Calculated properties

crystal; space group; case; functional; volume [Å³/atom]
orthorhombic AcLuS3; Cmcm; -; OFR2; 24.0
monoclinic ordered Sc2SiTe0.5Se0.5; P2/m; -; DFT (r2SCAN); 21.9
tetragonal Ba2TaSnO6; P4/mmm; under uniaxial strain of +0.75% in the [110] direction; hybrid DFT (HSE06); 14.5
monoclinic Ag2Zn2Ga3; C2/m; -; DFT (r2SCAN); 16.7